Simulation summary

1. rhombohedral MoB₂: r²SCAN-L unit-cell volume (hexagonal axes) 165.2 Å³, number of atoms in the cell 18
2. trigonal TiPt₃SSe₇ (space group P3m1): PBE+D3(BJ) unit-cell volume 241.5 Å³, number of atoms in the cell 12